Calculated properties

Mg2Zn2S3Se (Pm), -1.6% uniaxial deformation along [010] by r2SCAN meta-GGA → lattice parameter along the a axis 6.473 Å, unit-cell parameter b 3.897 Å, unit cell dimension c 6.911 Å, ρ_calc 3.377 g cm⁻³, nearest-neighbor distance averaged over all atoms 2.375 Å, shortest Se nearest-neighbour distance 2.436 Å
BaMg2Ge2 (I4/mmm), electron transport by r2SCAN + SOC (remark: The undoped crystal's own electrons and holes change the coefficient by 10 μV/K or more up to 10²¹ per cm³ at 300 K, up to 10²¹ at 600 K and up to 10²¹ at 900 K, and the second set's often at heavier doping and lower temperature too. Those values hang on the overlap, and on giving electrons and holes the same relaxation time. r2SCAN can close a real gap. HSE06 gives these bands no gap) → largest ratio of power factor to scattering time at 300 K 12 ×10¹⁰ W/(m K² s), largest ratio of power factor to scattering time at 600 K 37 ×10¹⁰ W/(m K² s), largest ratio of power factor to scattering time at 900 K 55 ×10¹⁰ W/(m K² s)
K2Li2Ba4Ag4Po3Te9 (Imm2) by r2SCAN+rVV10 → magnetization M 0.00 μB per atom
Y6Ru5Ga (Immm), Ru-99 Mossbauer data by r2SCAN meta-GGA → average Mössbauer isomer shift (IS) referenced to ruthenium metal -0.17 mm/s
Mg2PtSn2 (P-1) by r2SCAN meta-GGA → elastic stiffness C11 80.8 GPa, elastic stiffness C12 46.8 GPa, elastic stiffness C13 40.7 GPa, elastic stiffness C22 116 GPa, elastic stiffness C23 41.9 GPa, elastic stiffness C33 74.4 GPa
Fr2InGaCl6 (Fm-3m) by r2SCAN+rVV10 → energy above the hull (EAH) 40 meV/atom, ρ_calc 4.55 g cm⁻³, energy of formation including the spin-orbit interaction -1.739 eV/atom
Ag2MgGeS4 (Pmn21) by r2SCAN meta-GGA → wavenumber ν̃ of the most intense IR line 385 cm⁻¹, intensity of the strongest IR band 340 km/mol, combined IR intensity of all vibrational modes 2138 km/mol, highest polar longitudinal optical phonon frequency 417 cm⁻¹
Ca8AuGa2 (C2/m) by r2SCAN meta-GGA → principal EFG component Vzz at the Ga site -5.02 ×10²¹ V/m², asymmetry parameter η of the Ga EFG tensor 0.58, modulus of the gallium nuclear quadrupole coupling e²Qq/h 20.8 MHz, highest Ga NQR frequency 10.9 MHz
Na2Gd2MgSi4O12F2 (P21/c) by r2SCAN meta-GGA → principal EFG component Vzz at the F site -3.47 ×10²¹ V/m², asymmetry parameter η of the F EFG tensor 0.65
SrPdAg4 (F-43m) by r2SCAN meta-GGA → CIELAB lightness L* 83, CIE a* 0.00, CIELAB b* (+ yellow, − blue) 13, C* (CIELAB color) 13
PdZn/AlN(0001) interface by r2SCAN meta-GGA → interfacial energy 2.07 J/m2
C3H7ClFN (P21/c) by r2SCAN+rVV10 → B/G ratio 2.08, longitudinal sound velocity 4.21 km/s, transverse speed of sound 2.28 km/s, mean sound speed 2.54 km/s, T_Debye 366 K, κL,min 1.1 W/mK
Nd4GaSbS9 (Aea2) by r2SCAN shifted to the HSE06 gap → RI at 589 nm (along a) 2.91, refractive index n along [010] at λ = 589 nm 2.81, refractive index n in the crystallographic c direction at λ = 589 nm 2.74
La2AcPuO8 (P2/m) by HSE06 hybrid DFT → calculated minimum direct band gap 2.10 eV
Ba2InGaO5 (Imma) by r2SCAN meta-GGA → density of states effective mass for electrons 0.29 m0, effective density of states in the conduction band at 300 K 3.9e+18 cm^-3, energy separation between the two lowest conduction bands 1.81 eV, hole eff. mass 0.74 m0, hole DOS mass mdh 1.9 m0, VB effective density of states at 300 K 6.8e+19 cm^-3
Cs2InSbI6 (R-3), Sb-121 Mossbauer data by r2SCAN+rVV10 → Sb isomer shift relative to InSb -7.48 mm/s
Ba2Ir2Ga (C2/c) by r2SCAN meta-GGA → real dielectric function ε1(633 nm) 7.2, imaginary part of the dielectric function at 633 nm 18
Ba2In2O5 (Ima2) by HSE06 hybrid DFT → εs 14.7
AgSi2As3 (Cmc21) by HSEsol → volume 21.7 Å3/atom
Na2Ta4O11 (R-3c) by r2SCAN meta-GGA → rms atomic displacement of sodium per Cartesian direction at 0 K 0.075 Å, rms atomic displacement of tantalum per Cartesian direction at 0 K 0.028 Å, rms atomic displacement of oxygen per Cartesian direction at 0 K 0.056 Å
Y2Pt2Ga (C2/c) by r2SCAN meta-GGA → real dielectric function ε1(633 nm) -4.9, imaginary part of the dielectric function at 633 nm 16
C2H9NO6P2 (P-1), valence-band holes by r2SCAN + SOC → largest ratio of power factor to scattering time at 300 K 8.2 ×10¹⁰ W/(m K² s), largest ratio of power factor to scattering time at 600 K 12 ×10¹⁰ W/(m K² s), largest ratio of power factor to scattering time at 900 K 13 ×10¹⁰ W/(m K² s)
Sr3(BO3)P (P63/mmc) by r2SCAN meta-GGA → Fröhlich α (electrons) 1.49, polaronic binding energy of a conduction electron 64 meV, electron polaron effective mass 0.42 m0, hole–LO-phonon Fröhlich coupling αh 4.05, hole polaron binding energy 184 meV, averaged LO-phonon energy ELO 43 meV
AgZnGaAl2 (P21/m) by r2SCAN meta-GGA → volume-normalised absorption cross-section of a small spherical particle in water over 400–700 nm 5.4 μm²/μm³, volume-normalised absorption cross-section of a small spherical particle in water over 700–1350 nm 1.6 μm²/μm³
Pr3Rh7Pd2 (R-3m) by r2SCAN meta-GGA → volume 18.1 Å3/atom
RbTlTe (Pnma) by r2SCAN+rVV10 → principal EFG component Vzz at the Te site -9.00 ×10²¹ V/m², asymmetry parameter η of the Te EFG tensor 0.82
In(101) coating on LiTaO3(10−10) by r2SCAN+rVV10 (remark: this method failed a lab check: a work of adhesion's change between two substrates) → reversible work per unit area to separate the interface into two free surfaces 0.46 J/m2, work of adhesion (capped at twice the metal surface energy) 0.46 J/m2, contact angle 97 degrees
Cs2Ca2NpS6 (C2/m) by r2SCAN+rVV10 → Cs 5p orbital occupancy per atom 6.0, occupied Cs 5p band centre relative to the VBM -7.68 eV, Np 6d orbital occupancy per atom 2.8, Np 5f orbital occupancy per atom 3.9, occupied Np 5f band centre relative to the VBM -0.85 eV, S 3p orbital occupancy per atom 4.8
CdY2O4 (Cmcm) by r2SCAN meta-GGA (remark: without LO-TO splitting) → maximum zone-center phonon frequency (no LO-TO splitting) 567 cm⁻¹
Zn3Ge (P63/mmc), at the lattice parameters of Cu3Ge by r2SCAN meta-GGA → nearest-neighbor distance averaged over all atoms 2.570 Å, mean Zn-site bond distance (CN = 12) 2.596 Å
Hf4InGa (P4/mcc), In_Ga⁰, pure-element reservoirs, 24-atom supercell by HSE06 hybrid DFT (remark: doubtful: it includes the strain energy of another functional's geometry) → ΔEf 1.20 eV
Al4GaNPAs3 (Cm) by HSE06 hybrid DFT → volume 19.5 Å3/atom